DFT (PBEsol) gives tetragonal GaCuMg2Sr [I4mm, no. 107] (remark: without LO-TO splitting) a highest zone-center phonon frequency of 251 cm⁻¹.
r2SCAN meta-GGA gives hexagonal Ti2Zr3Ge3 [P6_3/mcm, no. 193] a permittivity at 633 nm (ε1) of 8.8 and a permittivity at 633 nm (ε2) of 24.
HSE06 hybrid DFT predicts that the (1-11) surface of In2CrTiF8 [P-1] (ending in half a plane of In2F2 over F, F, F, CrTi, F, F, F and In2F2, from the bulk band edges) has a surface ionization energy of 5.1 eV.
HSE06 hybrid DFT gives the monoclinic NiZnP4O12(100) surface [C2/c, no. 15] (top layer O, then PO, from the bulk band edges) a surface ionization energy of 9.8 eV.
r2SCAN meta-GGA gives monoclinic SnPd3Mn [C2/c, no. 15] a density of 10.2 g/cm³.
HISS predicts that cubic Pt3Rh [Pm-3m, no. 221] (+1.2% biaxial strain in the (001) plane) has a volume of 15 Å³ per atom.
r2SCAN+rVV10 predicts that trigonal Pb2CaRb3Br9 [P-3m1, no. 164] has an electron mass (in the ab plane) of 0.46 m_e and an electron mass (along c) of 0.83 m_e.
r2SCAN+rVV10 predicts that trigonal FeSn2C6N6 [P-3, no. 147] has a rms displacement at 298 K (N, c) of 0.152 Å and a rms displacement at 298 K (N, perpendicular to c) of 0.141 Å.
r2SCAN meta-GGA predicts that Sc4AlN3 [P63/mmc] has a calculated band gap of 0.0 eV.
r2SCAN shifted to the HSE06 gap predicts that tetragonal Ag3PO4 [I-42m, no. 121] has a calculated onset above band gap of 0.72 eV, an onset of direct absorption at 10 per μm of 5.12 eV, a direct absorption at 589 nm of 0.00 per μm and an efficiency of an ideal solar cell 0.5 μm thick by direct absorption of 8.9 %.
r2SCAN+D3(BJ)+SOC predicts that monoclinic TaLaBa2O6 [C2/m, no. 12] (at 2.5 GPa) has a volume of 16 Å³ per atom.
r2SCAN meta-GGA gives hexagonal Ir3Sc3Ge2B [P-62m, no. 189] a states at the Fermi level of 0.30 per eV per atom.
r2SCAN meta-GGA gives monoclinic Pd4Fe3 [C2/m, no. 12] a density of 10.09 g/cm³, an energy above competing phases of 35 meV/atom, a cohesive energy of 4.45 eV/atom and a states at Fermi level of 0.53 per eV per atom.
HSE06 hybrid DFT gives the orthorhombic SrGe2(101) surface (top layer Ge, then 3 Ge, from the bulk band edges) a surface electron affinity of 3.2 eV.
r2SCAN with HSE06 band edges gives the O_i defect in tetragonal PtLa2BaO5 [P4/mbm, no. 127] (in the growth that favours it most) (remark: further charges may be stable) a formation energy with Fermi level in mid gap of 1.01 eV.
r2SCAN+U shifted to the HSE06 gap predicts that trigonal CrGa2La3O9 [P-3m1, no. 164] has an onset of direct absorption at 1 per μm of 4.29 eV, a calculated onset above band gap of 0.61 eV, an onset of direct absorption at 10 per μm of 5.72 eV, a direct absorption at 589 nm of 0.00 per μm and an efficiency of an ideal solar cell 0.5 μm thick by direct absorption of 0.0 %.
HSE06 hybrid DFT predicts that the orthorhombic Pt2GeSi(010) surface [Pmc2_1, no. 26] (12.0 Å film) has a calculated band gap of 0.0 eV.
r2SCAN meta-GGA gives monoclinic Al4RhMn3 [P2/m, no. 10] a mean Bader basin volume (Mn) of 16.0 Å³, a mean Bader basin volume (Rh) of 23.8 Å³ and a mean Bader basin volume (Al) of 9.4 Å³.
r2SCAN meta-GGA gives monoclinic GaRhLa4 [C2/c, no. 15] a mean Bader charge (La) of 0.82 e, a mean Bader charge (Rh) of -1.56 e and a mean Bader charge (Ga) of -1.72 e.
r2SCAN meta-GGA predicts that hexagonal GaRhV [P6_3/mmc, no. 194] has a colour CIELAB (L*) of 82, a colour CIELAB (a*) of 1, a colour CIELAB (b*) of 3 and a colour CIELAB (C*) of 3.
r2SCAN meta-GGA predicts that orthorhombic PdNa2S2 [Cmc2_1, no. 36] has an electron density of states mass of 2.4 m_e, an effective density of conduction states at 300 K of 9.5e+19 per cm³, a distance to the next conduction band of 0.17 eV, a hole mass of 2.2 m_e, a hole density of states mass of 2.7 m_e and an effective density of valence states at 300 K of 1.1e+20 per cm³.
r2SCAN meta-GGA predicts that BaY2ZnO5 [Pnma] has an electron Frohlich coupling of 3.04, an electron polaron binding of 191 meV, a hole Frohlich coupling of 3.32, a hole polaron binding of 208 meV and a mean longitudinal polar phonon of 60 meV.
r2SCAN meta-GGA gives hexagonal CrHfC [P-62m, no. 189] a net magnetic moment of 0.5 μB per atom.
HSE06 + spin-orbit coupling gives holes in BiSc3(BO3)4 [R32] a Seebeck coefficient at 300 K (doping 1e+18 per cm³) of 680 μV/K, a Seebeck coefficient at 300 K (doping 1e+19 per cm³) of 482 μV/K, a Seebeck coefficient at 300 K (doping 1e+20 per cm³) of 285 μV/K and a Seebeck coefficient at 300 K (doping 1e+21 per cm³) of 105 μV/K.